First-principles data

DFT-HSE06 run on BaCuBSe3 (space group No. 12), under an applied pressure of 6 GPa finished: longest Ba–neighbour distance in the first coordination sphere = 4.127 angstrom, volumetric strain = -15.26 %